compound	space group	case	theory	remark	result	observed
Ga2ZnCo3	P6/mmm	-	PBEsol+DMFT at 600 K with a fixed double counting	-	magnetic ions' share of the states at the poorer edge of the gap by DMFT, taken as 0 if there is no gap or a wide band sets it 0.00 %	-
SrCu2In5	Immm	-	DFT-r2SCAN	-	resistivity times mean free path along worst axis 22.9 ×10⁻¹⁶ Ω m²	-
In12CuCa4	Im-3m	-	DFT-r2SCAN	-	volume 25 Å³/atom	-
TiVGeC	P-3m1	-	r2SCAN, for the best-conducting or the mean polarisation	above a zero of ε1 at 1.57 eV that is too damped to count	energy of the lowest plasmon for the best-conducting or the mean polarisation 20.98 eV	-
SiSSe	P21/c	-	HSE06+D3	-	lattice constant a 6.787 Å; lattice constant b 7.826 Å; lattice constant c 6.188 Å; density 2.944 g/cm³; mean distance to the nearest neighbour 2.175 Å; β of the conventional cell 107.2 °	SiSSe (phase not stated): density 2.67 g/cm³ (orthorhombic, shock-synthesised, X-ray density)
LiVO2(TeO3)	P212121	Sb on Te's site	DD-RSH-CAM	-	transition level above valence band (+1/-1) 2.61 eV; transition level below conduction band (+1/-1) 2.63 eV	-
(001)-oriented KRbS surface	Pnma	9.4 Å thick	DFT-HSE06	-	theoretical band gap 2.5 eV	-
Sn2Be2PAs3	C2	ε_biax = -1.5% in the (001) plane	DFT-r2SCAN	without LO-TO splitting	highest zone-center phonon frequency 570 cm-1	-